First-principles data

Within r2SCAN, NaPuMoO4(SeO4) (I-4, No. 82) is found to have an effective density of states in the valence band at 300 K of 7.5e+20 cm^-3, an E(VB) − E(VB−1) in the spin channel of the valence-band maximum of 0.18 eV and an absolute energy difference between the majority- and minority-spin VBMs of 2.98 eV.
Within r2SCAN, Rb3K2PuO6 (C2/m, No. 12) is found to have an effective density of states in the valence band at 300 K of 6.3e+20 cm^-3, an E(VB) − E(VB−1) in the spin channel of the valence-band maximum of 0.00 eV and an absolute energy difference between the majority- and minority-spin VBMs of 0.07 eV.